Task: estimate the DFT (r2SCAN) result for DyNi₂Ga₃ [P6/mmm].
Answer: conventional cell volume 276.7 Å³ and number of atoms in the cell 18

Q: What does DFT-LDA give for Ni₂MnIn [Fm3̄m]?
A: The cell volume V (16 atoms) is 205.8 Å³.